[r2SCAN+rVV10] Fm-3m Ag(110) on Pnma La2TiO5(001), fit 2: smallest cross-interface atomic separation = 2.35 Å, interfacial dipole shift = 1.78 eV
[r2SCAN+rVV10] film of hexagonal YSi2(10-10) on monoclinic HfO2(111): smallest cross-interface atomic separation = 1.74 Å, interfacial dipole shift = 0.71 eV
[r2SCAN+rVV10] film of L12 ThRh3(110) on tetragonal Bi2O2Te(103): smallest cross-interface atomic separation = 2.30 Å
[r2SCAN+rVV10] film of hexagonal Ho(10-10) on cubic ZnS(100): smallest cross-interface atomic separation = 2.70 Å, interfacial dipole shift = -2.57 eV
[r2SCAN+rVV10] film of trigonal GeO2(10-11) on TiO2(100) (P4_2/mnm): smallest cross-interface atomic separation = 1.77 Å
[r2SCAN+rVV10] film of hexagonal Hf5Ge3(10-10) on cubic GaAs(110): smallest cross-interface atomic separation = 2.62 Å, interfacial dipole shift = -0.71 eV
[r2SCAN+rVV10] film of orthorhombic Zn2SnO4(001) [spinel (100)] on tetragonal Cu2CdSiTe4(001): smallest cross-interface atomic separation = 1.90 Å
[r2SCAN+rVV10] film of trigonal TiSe2(0001) on hexagonal GaN(10-10): smallest cross-interface atomic separation = 2.56 Å, interfacial dipole shift = 0.148 eV
[r2SCAN+rVV10] film of orthorhombic Y3Ge4(001) on trigonal SrMg2As2(0001): smallest cross-interface atomic separation = 2.64 Å, interfacial dipole shift = -0.0834 eV
[r2SCAN+rVV10] film of B2 NdCd(110) on tetragonal InGaSb2(100) [zincblende (110)]: smallest cross-interface atomic separation = 2.91 Å, interfacial dipole shift = -0.69 eV
[r2SCAN+rVV10] film of body-centered cubic Nb(110) on cubic RuSi(110): smallest cross-interface atomic separation = 2.44 Å, interfacial dipole shift = -0.56 eV
[r2SCAN+rVV10] film of D0a Cu3Al(100) on tetragonal HgCdTe2(100) [zincblende (110)]: smallest cross-interface atomic separation = 2.55 Å, interfacial dipole shift = 0.601 eV
[r2SCAN+rVV10] P63/mmc TaS2(0001) on P63/mmc MoSe2(0001): smallest cross-interface atomic separation = 3.58 Å, interfacial dipole shift = 0.880 eV
[r2SCAN+rVV10] film of cubic TiN(100) on cubic CoAl2O4(100): smallest cross-interface atomic separation = 1.83 Å, interfacial dipole shift = -2.27 eV
[r2SCAN+rVV10] film of C49 ZrSi2(010) on rhombohedral NaNO3(10-14): smallest cross-interface atomic separation = 1.83 Å
[r2SCAN+rVV10] film of tetragonal Ni3P(110) on monoclinic Zn2V2O7(021): smallest cross-interface atomic separation = 1.86 Å, interfacial dipole shift = -0.751 eV
[r2SCAN+rVV10] film of tetragonal Ni2B(101) on trigonal HfSe2(0001): smallest cross-interface atomic separation = 2.29 Å, interfacial dipole shift = -0.10 eV
[r2SCAN+rVV10] film of trigonal PtSe2(0001) on cubic Rb2Se(111): smallest cross-interface atomic separation = 3.30 Å, interfacial dipole shift = 1.89 eV
[r2SCAN+rVV10] film of α-Ga(001) on tetragonal BaO2(001): smallest cross-interface atomic separation = 1.80 Å, interfacial dipole shift = -0.21 eV
[r2SCAN+rVV10] film of cubic SiC2N4(110) on cubic La2O3(110): smallest cross-interface atomic separation = 1.58 Å
[r2SCAN+rVV10] Pm-3m YbPd(111) on P63mc CdSe(10-10): smallest cross-interface atomic separation = 2.65 Å
[r2SCAN+rVV10] film of tetragonal WSi2(101) on monoclinic B4C(010): smallest cross-interface atomic separation = 1.87 Å
[r2SCAN+rVV10] film of hexagonal Ta2GaC(0001) on hexagonal MoTe2(0001): smallest cross-interface atomic separation = 2.84 Å, interfacial dipole shift = 0.73 eV
[r2SCAN+rVV10] film of rhombohedral KLaS2(0001) on cubic Si(111), coincidence cell 2: smallest cross-interface atomic separation = 3.26 Å